Calculated properties

r2SCAN run on ScMg5 [P3m1], interstitial H finished: net spin moment change of the simulation cell after inserting one hydrogen atom = 0.31 μB
r2SCAN run on c-Zr3N4, interstitial H finished: net spin moment change of the simulation cell after inserting one hydrogen atom = 0.00 μB